Calculated properties

- YScMg4 (C2/m): DFT (r2SCAN) shortest Mg–Mg distance 3.09 Å, Sc–Mg nearest-neighbor distance 3.23 Å, Y–Mg nearest-neighbor distance 3.30 Å